Computed values

Q: What does r²SCAN with HSE06's shift give for amorphous Si:H (69 at.% Si and 31 at.% H, mass density 1.891 g cm⁻³) (remark: a learned potential made the glass; this method failed a lab check: refractive index)?
A: The refractive index at 633 nm is 3.466.